- Sc₃PdAl₁₂ (P4/mmm): r2SCAN ħω_p 4.33 eV, vF,rms 6.64 ×10⁵ m/s, product of resistivity and mean free path 18.9 ×10⁻¹⁶ Ω m², minimum plasma frequency 3.07 eV, max. plasma freq. 4.84 eV, best-axis ρλ 15.6 ×10⁻¹⁶ Ω m²
- Sc2AlB6 (Pbam): r2SCAN ħω_p 3.32 eV, vF,rms 4.94 ×10⁵ m/s, product of resistivity and mean free path 24.0 ×10⁻¹⁶ Ω m², minimum plasma frequency 1.88 eV, max. plasma freq. 4.90 eV, best-axis ρλ 11.6 ×10⁻¹⁶ Ω m²